Calculated properties

According to r2SCAN, Y₂CoSn₂ in C2/m has a V/N of 23 Å³ per atom.

According to PET-MAD-S 1.6 (machine-learned potential), NaAlS2 in P-3m1 (remark: without LO-TO splitting) has a highest-frequency Γ mode without LO–TO splitting of 456 cm⁻¹.

According to r2SCAN+U, scaled to measurement, SrZnAlF₇ in C2/c (ion: Mn2+) has a r2SCAN+U-derived photon energy of Mn(II) emission of 2.32 eV.

At the r2SCAN+rVV10 with HSE06 band edges level, a N-on-S substitution (N_S) in ordered CdSe₀.₂₅S₀.₇₅ in Pmn2₁ (2a position with (x, y, z) = (0, 0.83, 0.11)) shows an emission linewidth at 300 K for electron capture by the 0 charge state of 0.31 eV.

According to r2SCAN, Y₂ScAu in Imm2 has a per-atom electron population of the occupied Y(4d) states of 2.2, an E_F-referenced center of mass of the occupied Y 4d partial DOS of -1.37 eV, a per-atom electron population of the occupied Sc(3d) states of 1.8, an E_F-referenced center of mass of the occupied Sc 3d partial DOS of -1.08 eV, a per-atom electron population of the occupied Au(5d) states of 9.5 and an E_F-referenced center of mass of the occupied Au 5d partial DOS of -5.13 eV.

At the r2SCAN+rVV10 level, C₁₃H₁₅FN₂O₃ in P1̄ shows a hull distance of 284 meV atom⁻¹, an atomisation energy per atom of 4.77 eV/atom and a theoretical density of 1.49 g/cm³.

At the r2SCAN level, La₅ScMg₂ in I4/mmm shows a shortest La–La distance of 3.49 Å, a nearest-neighbour bond length d(La–Mg) of 3.49 Å and a nearest-neighbour bond length d(La–Sc) of 3.49 Å.

At the r2SCAN+rVV10 level, a-Hf₀.₄₄Y₀.₃₅Ti₀.₂₁O₁.₈₂ (remark: a learned potential made the glass) shows an average Hf Born effective charge Z* of 4.96 e, an average O Born effective charge Z* of -2.48 e, an average Ti Born effective charge Z* of 4.60 e and an average Y Born effective charge Z* of 3.95 e.

At the HSE06 level, Ra₂AmOsO₆ in Fm3̄m shows a calculated min. direct gap of 1.39 eV.

At the HLE16 level, Li₂ZnSi in F4̄3m shows an average electronic part of the relative permittivity of 17.48, a n_avg (long-wavelength limit, mean over directions) of 4.181 and an optical birefringence (extraordinary minus ordinary) of 0.000.

According to MACE-MPA-0 (machine-learned potential), LiCoN in Pmn2₁ (under biaxial strain of +3% in the (010) plane) has a V/N of 10 Å³ per atom.

According to r2SCAN+U, the (10-14) surface of NiMnAl2O6 in R3 has a specific surface energy of 1.8 J/m².

According to r2SCAN on a learned potential's paths, Ca vacancy migration in cubic antiperovskite Ca₃GeO in Pm3̄m (ion charge: 2, path: the easiest) has an activation barrier for hopping of 0.70 eV.

At the HSE06 level, Ag₂GeSSe₂ in Cmc2₁ (under biaxial strain of +2.4% in the (001) plane) shows a V/N of 25 Å³ per atom.

At the r2SCAN level, Cs3Rh2O4 in Cmcm shows a calculated min. direct gap of 0.34 eV.

At the HSE06 level, PbVO₃Cl in Pnma shows a calculated energy band gap of an isolated layer of 3.50 eV.